Simulation summary

HSE06 hybrid DFT gives CsAsS3 [Immm, No. 71] a unit cell volume (Z = 4) of 686.8 Å³.

r2SCAN meta-GGA gives Pb3TiO5 [P4mm, No. 99] a unit-cell volume (9 atoms) of 153.9 Å³.

MACE-MPA-0 (machine-learned potential) predicts that FeW3 [Fm-3m, No. 225] has a unit cell volume (Z = 4) of 240.2 Å³ and a volume per atom of 15.01 Å³.

r2SCAN meta-GGA predicts that BaPbTiO4 [P21, No. 4] has a volume of the conventional unit cell (Z = 2) of 255.2 Å³ and a volume per atom of 18.23 Å³.

r2SCAN meta-GGA gives YZrAs2 [P4/mmm, No. 123] a unit cell volume (Z = 1) of 88.92 Å³.

PET-OMat-S (machine-learned potential) predicts that La3Si2 [P4/mbm, No. 127] has a volume of the unit cell (10 atoms) of 279.8 Å³ and a volume per atom of 27.98 Å³.

HSE06+D3 gives Heusler Co2TiGa a unit cell volume of 193.3 Å³ and a number of atoms in the cell of 16.

PET-OMat-S (machine-learned potential) predicts that TiRhCu [C2/c, No. 15] has a unit-cell volume of 169.3 Å³ and a number of atoms in the cell of 12.

MACE-MPA-0 (machine-learned potential) predicts that Zr4AuCu [Cmmm] has a unit-cell volume of 245.3 Å³ and a number of atoms in the cell of 12.

MACE-MPA-0+D3(BJ) (machine-learned potential) predicts that BaPbHf2O6 [Amm2, No. 38] has a conventional cell volume of 290.3 Å³, a number of formula units Z of 2 and a volume per atom of 14.51 Å³.

SCAN predicts that K2Sn2Se5 [C2/c] has a conventional cell volume (36 atoms) of 1093 Å³ and a volume per atom of 30.36 Å³.

HSE06 hybrid DFT predicts that ordered In0.75Al0.25Sb [P3m1, No. 156] has a cell volume V of 268.5 Å³, a number of atoms in the cell of 8 and a volume per atom of 33.57 Å³.